DFT results

* monoclinic CoTi4Se8 (space group C2/m): r2SCAN volume of the conventional unit cell 531.7 Å³, number of formula units Z 2, volume per atom 20.45 Å³
* trigonal Al2PSb (space group P3m1): PBE volume of the conventional unit cell 100.8 Å³, number of formula units Z 1